DFT results

Crystal & Symmetry & System & Method & Remark & Result \\
\hline
4H-SiC & P63mc & interstitial Ar & r2SCAN with HSE06 band edges & - & unpaired electrons (charge +2) 0.00; unpaired electrons (charge +1) 1; unpaired electrons (charge 0) 0.00 \\
SrTeBr6 & C2/m & - & r2SCAN+rVV10 & - & mean Bader basin volume (Sr) 19.9 Å³; mean Bader basin volume (Te) 19.4 Å³; mean Bader basin volume (Br) 39.5 Å³ \\
CeTh2N4 & Pbam & - & r2SCAN shifted to the HSE06 gap & - & calculated onset above band gap 0.66 eV; onset of direct absorption at 10 per μm 2.84 eV; direct absorption at 589 nm 0.00 per μm; efficiency of an ideal solar cell 0.5 μm thick by direct absorption 8.1 % \\
YCoNi(110) & Imma & - & r²SCAN & - & surface energy 1.57 J/m² \\
Li2RhAl & F-43m & - & r²SCAN & - & nearest neighbours (Li–Al) 2.58 Å; nearest neighbours (Li–Li) 2.58 Å; nearest neighbours (Li–Rh) 2.58 Å \\
Yb3P2S8 & P-3m1 & - & r2SCAN+rVV10 & - & absorption of a small sphere in water (400 to 700 nm) 4.9 μm²/μm³; absorption of a small sphere in water (700 to 1350 nm) 4.4 μm²/μm³ \\
SrSb2F12 & P-1 & Cr_Sb center, in the growth regime where the defect forms most readily & r2SCAN+rVV10 with HSE06 band edges & - & formation energy with Fermi level at valence band top (charge +1) -1.76 eV; formation energy with Fermi level at valence band top (charge -1) 4.36 eV; formation energy with Fermi level at valence band top (charge -2) 10.98 eV; formation energy with Fermi level at valence band top (charge -3) 18.30 eV \\
NaBeAs & P-6m2 & on the lattice of NaBeP & GGA-PBEsol & - & lowest optical phonon at the zone centre (negative if imaginary) 142.1 cm⁻¹ \\
P4/mbm YB4(100) on P-6m2 WC(10-10) & - & - & r2SCAN+rVV10 & - & work of separation 2.93 J/m²; shortest distance across 1.57 Å; contact potential -1.65 eV \\
Ta6RhIr & Pm-3 & - & r²SCAN & - & elastic constant (C11) 501 GPa; elastic constant (C12) 122 GPa; elastic constant (C44) 96.8 GPa \\
IrTaO4 & I41md & holes & HSE06 with spin–orbit coupling & - & Seebeck coefficient at 600 K (doping 1e+18 per cm³) 709 μV/K; Seebeck coefficient at 600 K (doping 1e+19 per cm³) 511 μV/K; Seebeck coefficient at 600 K (doping 1e+20 per cm³) 316 μV/K; Seebeck coefficient at 600 K (doping 1e+21 per cm³) 139 μV/K \\
Hf2CoIr & Fm-3m & - & r²SCAN & - & mean Bader charge (Hf) 1.62 e; mean Bader charge (Co) -0.73 e; mean Bader charge (Ir) -2.51 e \\
Sr2MgZn2Sn2(PO4)4 & P1 & - & r²SCAN & - & calculated band gap 2.72 eV \\
β-Al1.25In0.5Ga0.25O3/β-(AlxIn1−x)2O3 (x = 0.75) heterojunction, strained to β-Ga2O3 (−201) & - & - & a dielectric-dependent hybrid with spin–orbit coupling & - & electron barrier from the first layer into the second 0.379 eV; calculated first layer's gap 5.59 eV; calculated second layer's gap 6.11 eV \\
PtSnS & Pca21 & holes & r2SCAN with spin–orbit coupling & The undoped crystal's own electrons and holes change the coefficient by 10 μV/K or more up to 10¹⁹ per cm³ at 900 K, and the second set's often at heavier doping and lower temperature too. Those values hang on the gap, and on giving electrons and holes the same relaxation time. r2SCAN usually makes a gap too narrow. HSE06 gives these bands a gap of 1.03 eV & Seebeck coefficient at 600 K (doping 1e+18 per cm³) 676 μV/K; Seebeck coefficient at 600 K (doping 1e+19 per cm³) 487 μV/K; Seebeck coefficient at 600 K (doping 1e+20 per cm³) 293 μV/K; Seebeck coefficient at 600 K (doping 1e+21 per cm³) 116 μV/K \\
AlB2-type niobium diboride & P6/mmm & +3.6% [11-20]/[0001] shear strain & GGA-PBEsol & - & lowest optical phonon at the zone centre (negative if imaginary) 413.9 cm⁻¹ \\